We ran HSE06 hybrid DFT on trigonal platinum ditelluride [P-3m1] (-0.5% uniaxial strain along [11-20]) and found that its min. optical phonon freq. at Γ (imag. as negative) is 116.3 cm^-1. We ran HSE06 hybrid DFT on triclinic InP2S6Tl [P-1] and found that its computed bandgap energy is 2.77 eV.